Simulation summary

| compound | symmetry | method | result |
|---|---|---|---|
| YRh2Al3 | P6/mmm | r2SCAN | unit cell volume (6 atoms) 101.8 Å³ |
| tetragonal V5Mo4 intermetallic | I4/mmm | r2SCAN | cell volume V 255.8 Å³; number of atoms in the cell 18 |
| PbTe | P63/mmc | OFR2 | volume of the conventional unit cell (4 atoms) 136.6 Å³ |
| tetragonal indium gallium arsenide In3GaAs4 | I4/mmm | PBEsol | unit cell volume 347.5 Å³; number of formula units Z 2 |
| tetragonal LaNaOS | P4/nmm | PBE | unit-cell volume (8 atoms) 161.3 Å³; volume per atom 20.16 Å³ |
| Fe5Rh2Pd2 | C2/m | r2SCAN | unit cell volume 241.0 Å³; number of atoms in the cell 18; volume per atom 13.39 Å³ |
| tetragonal Tl2TeO2F4 | I4/m | PBEsol | unit-cell volume 318.9 Å³; number of formula units Z 2 |
| rhombohedral CuAl3 intermetallic | R-3m | PET-OMat-S (machine-learned potential) | cell volume (hexagonal axes, Z = 3) 180.6 Å³ |
| ZrAlSe | P4/nmm | PBEsol | unit-cell volume 115.5 Å³; number of formula units Z 2; volume per atom 19.25 Å³ |
| hexagonal lutetium scandium silicide Lu2Sc2Si3 | P-6m2 | PBEsol | unit cell volume 171.2 Å³; number of atoms in the cell 7 |
| orthorhombic Cs3RbGe2Cl6Br2 | Amm2 | PET-OMAD-S (machine-learned potential) | cell volume V (28 atoms) 931.9 Å³ |
| orthorhombic Ga3AlAsSb3 | Pmm2 | AM05 | unit cell volume (8 atoms) 218.1 Å³ |
| tetragonal copper zinc tin sulfide Cu2ZnSnS4 | I-42m | r2SCAN | volume of the unit cell (16 atoms) 316.8 Å³ |
| orthorhombic Zr4RhCu intermetallic | Cmmm | LDA | cell volume V 218.5 Å³; number of atoms in the cell 12 |
| monoclinic Cu4Ge2SeSTe4 | Cm | PET-OMAD-S (machine-learned potential) | unit cell volume 575.1 Å³; number of formula units Z 2 |
| cubic hafnium niobium nitride Hf3NbN4 | Pm-3m | PET-OMat-S (machine-learned potential) | unit cell volume (Z = 1) 91.85 Å³; volume per atom 11.48 Å³ |
| monoclinic Ag2HgSnSe2S2 | C2 | HSE06+D3 | unit cell volume 403.4 Å³; number of formula units Z 2 |
| Pd3C2 | Immm | r2SCAN | unit cell volume (10 atoms) 124.6 Å³ |
| rhombohedral silver hafnium tungsten oxide Ag2HfWO6 | R3 | r2SCAN | volume of the unit cell (hexagonal axes) 408.2 Å³; number of formula units Z 3 |
| Na5Al32Ge4 | P-4m2 | r²SCAN+rVV10 | volume of the conventional unit cell 729.0 Å³; number of formula units Z 1; volume per atom 17.78 Å³ |
| Ti4Ni4In2SbP | I-4 | PBEsol | volume of the conventional unit cell (24 atoms) 382.8 Å³ |
| rhombohedral NbMo intermetallic | R-3m | PBEsol | volume of the unit cell (hexagonal axes) 97.57 Å³; number of formula units Z 3; volume per atom 16.26 Å³ |
| monoclinic RbGaH2AsO4F3 | C2/c | r2SCAN | conventional cell volume (48 atoms) 641.8 Å³ |
| monoclinic SrCaLa2Ag2Se6 | Pm | MACE-MPA-0 (machine-learned potential) | unit cell volume 331.1 Å³; number of formula units Z 1; volume per atom 27.59 Å³ |
| tetragonal Cu2CdSiSe4 | I-42m | PBEsol | volume of the unit cell (Z = 2) 352.0 Å³ |
| rhombohedral Na2Sr4CuZn3AlSi5 | R3m | r²SCAN+rVV10 | unit cell volume (hexagonal axes, 48 atoms) 1094 Å³ |
| rhombohedral actinium nitride Ac4N3 | R-3m | r²SCAN+rVV10 | conventional cell volume (hexagonal axes) 516.8 Å³; number of atoms in the cell 21 |
| trigonal yttrium gallium nitride YGaN2 | P-3m1 | r2SCAN | cell volume 144.6 Å³; number of formula units Z 3 |
| cubic sodium lithium selenide NaLiSe | F-43m | revTPSS | volume of the conventional unit cell 264.7 Å³; number of atoms in the cell 12 |
| monoclinic Ge4S2SeTe | Pm | LDA | conventional cell volume 170.2 Å³; number of atoms in the cell 8 |
| orthorhombic tungsten cobalt nickel silicide W2CoNi2Si4 | Imm2 | vdW-DF2 | unit-cell volume 274.8 Å³; number of atoms in the cell 18; volume per atom 15.27 Å³ |
| triclinic TlPS2Se2 | P1 | r2SCAN | volume of the conventional unit cell 166.5 Å³; number of atoms in the cell 6 |